Calculated properties

[r2SCAN+D4] BiBr₂F (Immm): unit cell volume (Z = 2) = 240.9 Å³, volume per atom = 30.11 Å³
[PBE+D3] Cr₂Sr₃O₈ (R3̄m): volume of the unit cell (hexagonal axes, 39 atoms) = 541.7 Å³